With r²SCAN+rVV10 shifted to the HSE06 gap, we obtain for NpH2Br6 (Pnnm) a long-wavelength index of refraction of 1.95, an ε_∞ of 3.80, a refractive index at 589 nm of 2.02, a long-wavelength birefringence of 0.222, a Δn at 589 nm of 0.250 and an Abbe number of 17.
Calculations on W5Nb3 (Im-3m) with HSE06 yield a bulk modulus K of 273 GPa.
With r²SCAN, we obtain for MoSeI (F-43m) a volume of 25 Å^3/atom.
With r²SCAN, we obtain for RhMo2Nb3 (P4/mmm) an unscreened Drude plasma energy of 4.35 eV, an unscreened plasma energy (minimum over polarisation directions) of 3.79 eV, a lowest plasmon frequency of 11.41 eV, a plasmonic figure of merit −ε′/ε″ at 633 nm of 0.33, a fraction of incident sunlight absorbed by an opaque specimen of 33 % and a visible light transmittance of a 10 nm film of 12 %.
Calculations on Pt3MnO8 (R-3m) (for T = 600 K) with r²SCAN+rVV10 yield a cubic anharmonicity of the forces at classical thermal amplitudes as a percentage of the harmonic term of 17, a percent 4-phonon contribution to τ⁻¹ of heat-carrying phonons of 7 and a percentage of lattice thermal conductivity from wave-like tunnelling of 1.
Calculations on LuLi2KSb2 (P-3m1) with r²SCAN yield a hole conductivity effective mass (directional harmonic mean) of 0.429 m_0.
With r²SCAN+rVV10, we obtain for Bi2TeSe2 (R3m) an effective mass of electrons in the (001) plane of 0.15 m_0 and a m_e* along c of 0.45 m_0.
Calculations on La replacing Sr (LaSr) in ThSrBr6 (Pmma) with HSE06 (remark: further charges may be stable) yield a transition level ε(+/0) measured from the VBM of 3.44 eV and a transition level ε(+/0) measured down from the CBM of 0.37 eV.
With r²SCAN+SOC, we obtain for In2Ga3P4As (Cm) (remark: doubtful: it includes the strain energy of another functional's geometry) a formation energy of -0.4 eV per atom.
With r²SCAN+rVV10, we obtain for Rb2GeS3 (C2/m) a formation energy of -1.1 eV per atom.
With r²SCAN, we obtain for RaHfP2O8 (C2/m) an E_above_hull of 0.0 meV per atom, a cohesion energy of 6.20 eV per atom, a theoretical density of 5.32 g/cm^3 and a DFT+SOC formation energy of -3.088 eV per atom.
Calculations on F vacancy in SrLa2S2F4 (I4/mmm) with DD-RSH-CAM yield a transition level ε(+/0) measured from the VBM of 3.50 eV and a transition level ε(+/0) measured down from the CBM of 0.04 eV.